Computed values

When Ba5MgMo2O15Sc2 [R-3m, rhombohedral] is calculated with DFT-HSE06, the unit cell volume (hexagonal axes, Z = 3) is 1019 Å³.
When GeSi7 [P-43m, cubic] is calculated with AM05, the volume of the conventional unit cell is 165.6 Å³ and the number of formula units Z is 1.
We ran DFT-r2SCAN on Ga4LuNi [Cmcm, orthorhombic] and found that its unit cell volume (Z = 4) is 391.2 Å³.
We ran r²SCAN+rVV10 on CaS2Sn [P4/nmm, tetragonal] and found that its volume of the unit cell is 189.9 Å³ and its number of formula units Z is 2.
When perovskite O3RhSc is calculated with DFT-r2SCAN, the unit cell volume (20 atoms) is 207.4 Å³.
We ran r²SCAN+rVV10 on Cs3WPTe3 [Pnma] and found that its unit cell volume is 1362 Å³, its number of atoms in the cell is 32 and its volume per atom is 42.57 Å³.
When half-Heusler yttrium platinum bismuthide is calculated with MACE-MPA-0 (machine-learned potential), the cell volume is 305.8 Å³, the number of atoms in the cell is 12 and the volume per atom is 25.49 Å³.
We ran DFT-HSE06 on Al2Cu2IrPt [Fmm2, orthorhombic] and found that its unit cell volume is 348.4 Å³ and its number of formula units Z is 4.
We ran SevenNet-l3i5 (machine-learned potential) on Fe9S4Se4 [I4/mmm, tetragonal] and found that its cell volume (34 atoms) is 507.2 Å³ and its volume per atom is 14.92 Å³.
When Ag24AuP7Te32 [P1, triclinic] is calculated with r²SCAN+rVV10, the unit cell volume is 1838 Å³ and the number of formula units Z is 1.
When Ca3Sb3Y [R3c, rhombohedral] is calculated with r²SCAN+rVV10, the unit cell volume (hexagonal axes, 42 atoms) is 1236 Å³.
When Sn2ZrS3Te3 [P3m1] is calculated with rVV10, the cell volume V (9 atoms) is 252.3 Å³.